Simulation summary

crystal & symmetry & functional & result \\
\hline
trigonal C4 Si2 Ta1 Ti5 & P3m1, trigonal & SevenNet-l3i5 (machine-learned potential) & volume of the unit cell 146.9 Å³; number of atoms in the cell 12; volume per atom 12.24 Å³ \\
monoclinic In1 O4 Sb1 & P21/c, monoclinic & r²SCAN & volume of the conventional unit cell 146.6 Å³; number of formula units Z 2; volume per atom 12.22 Å³ \\
CSi4 & P1 & PBE & unit cell volume (Z = 2) 157.7 Å³ \\
orthorhombic Al1 Ba2 Mg1 Si2 & Ibam, orthorhombic & r²SCAN & cell volume 649.2 Å³; number of atoms in the cell 24; volume per atom 27.05 Å³ \\
rhombohedral B2 Ga2 P3 Sb1 & R3m, rhombohedral & LDA & cell volume V (hexagonal axes, 24 atoms) 408.2 Å³ \\
rhombohedral Bi2Se3 & R-3m, rhombohedral & PET-OMat-S+D3(BJ) (machine-learned potential) & unit cell volume (hexagonal axes) 425.2 Å³; number of atoms in the cell 15 \\
europium iron garnet (Eu3Fe5O12) & - & B3LYP & conventional cell volume (160 atoms) 1997 Å³; volume per atom 12.48 Å³ \\
tetragonal TlInTe2 & - & PET-OMat-S (machine-learned potential) & cell volume (16 atoms) 558.6 Å³; volume per atom 34.91 Å³ \\
Ca3STe2 & P-3m1 & PET-OMAD-S (machine-learned potential) & cell volume V 167.6 Å³; number of formula units Z 1; volume per atom 27.93 Å³ \\
tetragonal N3 Rb1 & P4/mmm, tetragonal & r2SCAN+rVV10 & conventional cell volume 75.64 Å³; number of formula units Z 1 \\
hexagonal Li1 P1 Sn1 & P63mc, hexagonal & PBEsol & volume of the conventional unit cell (6 atoms) 118.2 Å³ \\
orthorhombic Se3 Tb2 & Pnma, orthorhombic & r2SCAN+rVV10 & volume of the unit cell 489.6 Å³; number of atoms in the cell 20 \\
trigonal Al1 Ga1 In1 P3 & P3m1, trigonal & LDA & cell volume V (Z = 1) 128.9 Å³ \\
tetragonal Al2 Bi1 Sb1 Sc2 & I4mm, tetragonal & PET-OMat-S (machine-learned potential) & cell volume 273.1 Å³; number of atoms in the cell 12 \\
rhombohedral Cd1 Hg1 Se1 Te1 & R3m, rhombohedral & Stillinger-Weber (force field) & unit cell volume (hexagonal axes) 368.1 Å³; number of formula units Z 3 \\
hexagonal As1 Au1 C2 Ti4 & P-6m2, hexagonal & PET-OMat-S (machine-learned potential) & unit cell volume 109.5 Å³; number of formula units Z 1 \\
Co5Ag3 & Imm2 & EAM (force field) & cell volume 217.1 Å³; number of formula units Z 2 \\
rutile SnO2 & P42/mnm, tetragonal & PBEsol & cell volume V (6 atoms) 73.13 Å³; volume per atom 12.19 Å³ \\
tetragonal Ga6 La1 Zn1 & P4/mmm, tetragonal & r²SCAN & unit cell volume (Z = 1) 155.5 Å³ \\
orthorhombic Mo3 Si8 Ta3 & Amm2, orthorhombic & r²SCAN & cell volume (28 atoms) 403.2 Å³; volume per atom 14.40 Å³ \\
trigonal C1 Se2 Zr2 & P-3m1, trigonal & r2SCAN+rVV10 & unit cell volume 98.85 Å³; number of formula units Z 1; volume per atom 19.77 Å³ \\
hexagonal As1 Ni1 Zr1 & P-6m2, hexagonal & r²SCAN & volume of the unit cell (3 atoms) 47.91 Å³ \\
triclinic Ga1 Se2 & P-1, triclinic & r2SCAN+D4 & cell volume 155.4 Å³; number of atoms in the cell 6 \\
Zr4AuN2 & Cmcm & r²SCAN & unit cell volume 449.1 Å³; number of atoms in the cell 28 \\
rhombohedral Lu1 Mn3 O12 Ra4 & R-3m, rhombohedral & r2SCAN+U & unit cell volume (hexagonal axes, 60 atoms) 855.0 Å³ \\
Cd1 Te1 & - & PET-OMAD-S (machine-learned potential) & unit cell volume (8 atoms) 274.1 Å³ \\
hexagonal Hf1 S1 & P63/mmc, hexagonal & PBEsol & unit cell volume 65.91 Å³; number of formula units Z 2 \\
Pr2WC2 & P42/mnm & r²SCAN & unit cell volume (Z = 4) 358.8 Å³ \\
hexagonal Ag4 Al1 In1 Pt2 & P-6m2, hexagonal & LDA & unit cell volume 138.5 Å³; number of formula units Z 1; volume per atom 17.31 Å³ \\
rhombohedral As2 Au3 H3 La3 P1 & R3, rhombohedral & PBEsol & conventional cell volume (hexagonal axes, 36 atoms) 638.2 Å³ \\
cubic F6 Ni1 Rb2 & Fm-3m, cubic & PET-OMat-S (machine-learned potential) & volume of the unit cell 634.7 Å³; number of formula units Z 4; volume per atom 17.63 Å³ \\
tetragonal B8 Ir8 Lu1 Y1 & P-4m2, tetragonal & r²SCAN & cell volume 213.7 Å³; number of formula units Z 1 \\